First-principles data

ZrPtGe in F-43m was studied in PET-OMat-S (machine-learned potential), where its enthalpy of formation equals -1.01 eV/atom.

Within B3LYP, Ga₃₁O₄₅(BO₃) in R3 is found to have an enthalpy of formation of -1.94 eV/atom.

Within DFT-r2SCAN, AlTaO4 in Cmmm is found to have an enthalpy of formation of -3.15 eV/atom.

In the lab, NaHg (Cmcm) shows a formation enthalpy of -43 kJ/mol (298 K). NaHg in R-3m was studied in DFT (LDA) (remark: doubtful: it includes the strain energy of another functional's geometry), where its enthalpy of formation equals -0.16 eV/atom.

Within DFT (LDA), BiSeCl in P2₁/m is found to have an enthalpy of formation of -0.71 eV/atom.

Within DFT-PBEsol, CoAg7 in I4/mmm is found to have an enthalpy of formation of 0.19 eV/atom.

Within DFT-r2SCAN, Fe₇Al₄Ge₆ in Im-3m is found to have an enthalpy of formation of 0.00 eV/atom.

Within DFT-HSE06, Sc4Ru3Ga in R-3m (remark: doubtful: it includes the strain energy of another functional's geometry) is found to have an enthalpy of formation of -0.77 eV/atom.

Within r2SCAN+rVV10, IrTeF₇ in P2₁/m is found to have an enthalpy of formation of -1.88 eV/atom.

Within DFT-r2SCAN, Ru₂GaP in P4/mmm is found to have an enthalpy of formation of -0.40 eV/atom.

Na₂HfO₃ in C2/m was studied in DFT-r2SCAN, where its enthalpy of formation equals -2.85 eV/atom.

Within rSCAN, Be₂Ge in Fm-3m (remark: doubtful: it includes the strain energy of another functional's geometry) is found to have an enthalpy of formation of 0.22 eV/atom.

NbMoNi₆ in P-6m2 (superlattice period 1 + 1) was studied in r2SCAN+rVV10 (remark: doubtful: it includes the strain energy of another functional's geometry), where its enthalpy of formation equals -0.12 eV/atom.

Within r2SCAN+rVV10, TiTaBi₂ in Cmce is found to have an enthalpy of formation of -0.10 eV/atom.

Ba₄C₂₆F₅ in P-6 was studied in DFT-r2SCAN, where its enthalpy of formation equals -0.92 eV/atom.

Within RPA@r2SCAN, AgLaSe₂ in R-3m is found to have an enthalpy of formation of -1.36 eV/atom.

Na₃Sr₃P₂Sb in P-62m was studied in vdW-DF2, where its enthalpy of formation equals -0.98 eV/atom.

Within DFT-r2SCAN, ordered BeSnAs₁.₅P₀.₅ in C2 is found to have an enthalpy of formation of -0.26 eV/atom.

Within r2SCAN+rVV10, PbThN₂ in R-3m is found to have an enthalpy of formation of -0.85 eV/atom.

As measured, Ca3Fe2Si3O12 (Ia-3d) has a formation enthalpy of -5778.1 kJ/mol, or -2.9943 eV/atom (andradite, 298.15 K). andradite (Ca₃Fe₂Si₃O₁₂) was studied in vdW-DF2, where its enthalpy of formation equals -2.82 eV/atom.

Within DFT-r2SCAN, CaIrZn₄ in Pmma is found to have an enthalpy of formation of -0.29 eV/atom.

Li4RhPdTl2 in P-4m2 was studied in DFT-r2SCAN, where its enthalpy of formation equals -0.32 eV/atom.

Pt₂Ni in Cmcm was studied in MACE-MPA-0 (machine-learned potential), where its enthalpy of formation equals -0.07 eV/atom.

Within r2SCAN+D3, Fe₂MnGa in Fm-3m is found to have an enthalpy of formation of -0.07 eV/atom.